| crystal | symmetry | method | adsorption energy of intact CO (RPBE) [eV] |
|---|---|---|---|
| monoclinic Hf3Sc2N4 (010) | #12 | RPBE | -3.12 |